Simulation summary

Formula, Symmetry, System, Method, Result
K₂ZnSb(SH)S₃, "P1̄, No. 2", recoil-free γ-ray resonance absorption by antimony-121, r²SCAN, isomeric shift of Sb referred to InSb -3.04 mm/s; eQV_zz(Sb) 12.38 mm/s; Sb-site Vzz -28.2 ×10²¹ V/m²; quadrupole asymmetry parameter for antimony 0.03
Na2Au2UTe4, C2/m, -, r²SCAN+rVV10, Au–Te nearest-neighbor distance 2.75 angstrom; U–Te nearest-neighbor distance 3.05 angstrom; Na–Te nearest-neighbor distance 3.14 angstrom
LaCe₂Cu₂Al₇, "R3̄m, No. 166", -, r²SCAN, V/N 19.5 Å³ per atom
Y₃Ge₂Se, "Immm, No. 71", -, r²SCAN, "resistivity × MFP, worst axis 33.7 ×10⁻¹⁶ Ω m²"